Computed values

r2SCAN+D3(BJ) predicts that C4H8N10S8 [P-1] has a unit cell volume (Z = 1) of 404.8 Å³ and a volume per atom of 13.49 Å³.
PBEsol gives AsGa3InN3 [P3m1] a unit cell volume (8 atoms) of 118.8 Å³ and a volume per atom of 14.85 Å³.
mBEEF gives Al2GaIn2Sb5 [I-4m2] a unit cell volume of 630.1 Å³ and a number of atoms in the cell of 20.
rVV10 predicts that FeSO4 [Pnma] has a unit cell volume (Z = 4) of 289.2 Å³.
HSE06 gives Al3GaIn6P10 [Pm] a unit cell volume (20 atoms) of 469.8 Å³.
PBE predicts that orthorhombic copper germanium selenide [Imm2] has a unit cell volume of 269.6 Å³ and a number of atoms in the cell of 12.
PBEsol predicts that BrH2LiO [Cmcm] has a unit cell volume (Z = 8) of 489.1 Å³.
PBEsol predicts that Cd5Ge2La8Mg [I4/mmm] has a unit cell volume (32 atoms) of 894.6 Å³.